orthorhombic TbCuGa intermetallic (Pnma, #62) by DFT (PBE) => unit-cell volume 231.6 Å³, number of formula units Z 4, volume per atom 19.30 Å³
hexagonal PdTe by DFT (PBEsol) => cell volume (Z = 2) 84.98 Å³, volume per atom 21.25 Å³
rhombohedral RbBa2IO6 (R-3, #148) by r2SCAN meta-GGA => conventional cell volume (hexagonal axes, 30 atoms) 518.1 Å³
BaMg5Cu2 (Immm) by r2SCAN meta-GGA => unit cell volume 379.4 Å³, number of atoms in the cell 16
hexagonal BaCdPb intermetallic (P-6m2, #187) by r2SCAN meta-GGA => unit cell volume (3 atoms) 109.3 Å³
triclinic C17H12BrClN2O (P-1, #2) by r2SCAN+rVV10 => conventional cell volume 729.0 Å³, number of formula units Z 2
tetragonal MnPt4Pd3 intermetallic (I4/mmm, #139) by DFT (PBEsol) => unit-cell volume (Z = 2) 233.0 Å³
In2AlSbAs2 (Cm) by r2SCAN+D3(BJ)+SOC => unit cell volume 336.6 Å³, number of atoms in the cell 12, volume per atom 28.05 Å³
rock-salt BaTe (Fm-3m) by r2SCAN meta-GGA => volume of the unit cell (8 atoms) 354.6 Å³
orthorhombic strontium chloride SrCl2 (Pnnm, #58) by r2SCAN+D3(BJ)-ATM => unit cell volume 192.1 Å³, number of formula units Z 2
tetragonal Be15Ge16SbP32 (P-4, #81) by HSE06 hybrid DFT => unit cell volume (Z = 1) 1137 Å³
CaPdBN (P4/nmm) by r2SCAN meta-GGA => volume of the conventional unit cell 107.8 Å³, number of atoms in the cell 8
rhombohedral ordered In0.8Ga0.2P0.2As0.8 (R3m, #160) by DFT (PBEsol) => unit cell volume (hexagonal axes, 30 atoms) 795.2 Å³, volume per atom 26.51 Å³
tetragonal ordered Mg0.5Zn0.5BeS2 (P-42m, #111) by B3PW91 => volume of the unit cell (8 atoms) 141.3 Å³, volume per atom 17.66 Å³
monoclinic Hf3P2S3 (C2/m, #12) by r2SCAN+rVV10 => volume of the conventional unit cell (Z = 4) 641.0 Å³
cubic Li2IrGa intermetallic (F-43m, #216) by DFT (PBE) => conventional cell volume 214.8 Å³, number of formula units Z 4
trigonal ordered W0.5Mo0.5Se0.5Te1.5 (P3m1, #156) by rev-vdW-DF2 => cell volume 144.7 Å³, number of atoms in the cell 6
hexagonal molybdenum vanadium telluride Mo3VTe8 (P-6m2, #187) by rev-vdW-DF2 => conventional cell volume 303.0 Å³, number of formula units Z 1, volume per atom 25.25 Å³
orthorhombic V2MoPb intermetallic (Ama2, #40) by SevenNet-0 (machine-learned potential) => unit cell volume 260.7 Å³, number of atoms in the cell 16
CoNi2Ti2As4 (Cmce) by DFT (PBE) => conventional cell volume (Z = 4) 521.6 Å³
rhombohedral HgTi(BO3)2 (R-3, #148) by r2SCAN+D4 => unit cell volume (hexagonal axes) 310.5 Å³, number of atoms in the cell 30, volume per atom 10.35 Å³
orthorhombic Hf3Ti2In3 intermetallic (Immm, #71) by DFT (PBEsol) => conventional cell volume (16 atoms) 317.7 Å³
BaGeMoO6 (P312) by PET-MAD-S 1.6 (machine-learned potential) => unit-cell volume 130.3 Å³, number of formula units Z 1, volume per atom 14.48 Å³
trigonal In6PAs3Sb2 (P3m1, #156) by DFT (PBE) => volume of the conventional unit cell 372.2 Å³, number of atoms in the cell 12